DFT (PBEsol) run on In2AlGa2P3S3 in Pmm2 finished: volume = 23 Å³ per atom
r2SCAN meta-GGA run on SrGeV2O8 in C2/c finished: hole mass (along b) = 1.7 m_e, hole mass (at 9° from c) = 12 m_e, hole mass (at 9° from the normal to the bc plane) = 27 m_e
rVV10 run on trigonal WMo3Se4Te4 in P3m1, under +2.25% shear between [1-100] and [11-20] finished: energy relative to the unstrained cell = 1.984 meV/atom, shear stress = 1.183 GPa
r2SCAN with HSE06 band edges run on cubic dysprosium(III) oxide, W_i (remark: further charges may be stable) finished: unpaired electrons (charge +6) = 0.00, unpaired electrons (charge +5) = 1, unpaired electrons (charge +4) = 2, unpaired electrons (charge +3) = 3, unpaired electrons (charge +2) = 2, unpaired electrons (charge +1) = 1
r2SCAN meta-GGA run on LiRhF6 in R-3, (0001) surface, ending in half a plane of Li over 3 F finished: outer atoms move out from slab middle (Li) = -2.12 Å
r2SCAN meta-GGA run on monoclinic Zn2Ge2P3Sb in C2, at the lattice parameters of Zn2Ge2P3As (remark: doubtful) finished: static dielectric constant = 13
r2SCAN meta-GGA run on trigonal bismuth indium tungsten oxide (BiInWO6) in P-31c (remark: has imaginary modes; without LO-TO splitting) finished: highest zone-center phonon frequency = 777 cm⁻¹
r2SCAN+rVV10 run on C7H5ClN2O in P21/c finished: energy above hull = 281 meV/atom, cohesive energy = 5.12 eV/atom, density = 1.71 g/cm³
r2SCAN meta-GGA run on Sc3Se2SF3 in R32 finished: lowest optical phonon at the zone centre (negative if imaginary) = 65.38 cm⁻¹, mean electronic relative permittivity = 7.929, long-wavelength refractive index (mean over directions) = 2.816
r2SCAN meta-GGA run on orthorhombic potassium calcium aluminum fluoride (KCaAlF6) in Imma finished: hole mass (along b) = 9.8 m_e, hole mass (along a) = 20 m_e, hole mass (along c) = 24 m_e
r2SCAN meta-GGA run on orthorhombic intermetallic Y2Zn5Ga3 in Ibam finished: electrons per atom (filled shells, Ga 4p) = 3.1, band centre from the Fermi level (filled shells, Ga 4p) = -2.93 eV
r2SCAN meta-GGA run on tetragonal intermetallic Nb2W3 in I4/mmm, (118)-oriented surface finished: surface energy = 3.3 J/m²
DFT-LDA run on LaFe2Ge2 in I4/mmm, compare: mixture finished: volume in LDA = 16.23 Å³ per atom, formation energy in LDA = -0.499 eV per atom, largest moment on an atom in LDA = 0.00 μB
r2SCAN+rVV10 run on Ba5Ta4O15(0001) (P-3m1) with a Sn(100) (I41/amd) overlayer finished: shortest distance across = 2.81 Å, interface dipole = 1.40 eV
r2SCAN meta-GGA run on tetragonal magnesium iron iridium boride (Mg2FeIr5B2) in P4/mbm, (310)-oriented surface, outermost layer Fe (out of Fe2Ir2B2), subsurface Mg and, on the other side, outermost layer FeIr2B2 (out of Fe2Ir2B2), subsurface Mg finished: mean surface energy = 2.37 J/m², mean tensile surface stress averaged over directions = 1.6 N/m
r2SCAN+rVV10 run on monoclinic hafnium titanium telluride (HfTi4Te10) in C2/m finished: ratio of the second-greatest to the greatest of the three principal plasma energies = 0.99, share of sunlight that a flat surface absorbs = 56 %, transmittance of daylight through a film 10 nm thick = 47 %, plasmonic quality −ε1/ε2 at 633 nm = 0.00, reflectance at 633 nm = 35 %, contrast of the reflectance between polarisations at 633 nm = 6 points
r2SCAN+U run on cubic perovskite RbUO3 finished: mean on site force constant (Rb) = 56 N/m, mean on site force constant (U) = 439 N/m, mean on site force constant (O) = 120 N/m
r2SCAN meta-GGA run on orthorhombic intermetallic V5Mn in Cmmm finished: states at the Fermi level = 1.03 per eV per atom
r2SCAN+rVV10 run on WSe2(0001) (P63/mmc) with a BaF2(111) (Fm-3m) overlayer finished: work of separation = 0.269 J/m², shortest distance across = 3.03 Å, interface dipole = 1.04e-05 eV
r2SCAN shifted to the HSE06 gap run on rhombohedral rhodium tin sulfide (Rh2Sn3S3) in R-3 finished: theoretical onset above band gap = 0.13 eV, onset of direct absorption at 10 per μm = 2.09 eV, direct absorption at 589 nm = 11 per μm, efficiency of an ideal solar cell 0.5 μm thick by direct absorption = 27.4 %
r2SCAN with HSE06 band edges run on chalcopyrite silver gallium diselenide, Ag_Ga (remark: further charges may be stable) finished: unpaired electrons (charge 0) = 2, unpaired electrons (charge -1) = 1, unpaired electrons (charge -2) = 0.00
DFT (PBEsol) run on Zr3N2O3 in Cmcm finished: lowest optical phonon at the zone centre (negative if imaginary) = 112.0 cm⁻¹, mean electronic relative permittivity = 5.888, long-wavelength refractive index (mean over directions) = 2.426
r2SCAN meta-GGA run on tetragonal intermetallic LiMgPb2 in P4/mmm finished: states at the Fermi level per eV per atom of its element (Pb 6s) = 0.054, states at the Fermi level per eV per atom of its element (Pb 6p) = 0.53
r2SCAN+SOC run on zircon-type cerium(IV) silicate, conduction-band electrons (remark: The undoped crystal's own electrons and holes change the coefficient by 10 μV/K or more up to 10¹⁸ per cm³ at 900 K, and the second set's often at heavier doping and lower temperature too. Those values hang on the gap, and on giving electrons and holes the same relaxation time. r2SCAN usually makes a gap too narrow. HSE06 gives these bands a gap of 3.09 eV; The electrons are so heavy that they may hop rather than move in bands, which the calculation assumes) finished: Seebeck coefficient at 900 K (doping 1e+18 per cm³) = -432 μV/K, Seebeck coefficient at 900 K (doping 1e+19 per cm³) = -721 μV/K, Seebeck coefficient at 900 K (doping 1e+20 per cm³) = -528 μV/K, Seebeck coefficient at 900 K (doping 1e+21 per cm³) = -329 μV/K